| compound | space group | theory | inverse screening length [Å⁻¹] |
|---|---|---|---|
| Zn2CdTe3 | Cc | a fit to the RPA's screening (on r²SCAN's bands) | 1.16 |
| Rb2GeTe3O12 | R-3m | a fit to the RPA's screening (on r²SCAN's bands) | 1.37 |
| NbO2F | Imma | a fit to the RPA's screening (on r²SCAN's bands) | 1.23 |
| Ba3SbBO3 | P6_3/mmc | a fit to the RPA's screening (on r²SCAN's bands) | 1.21 |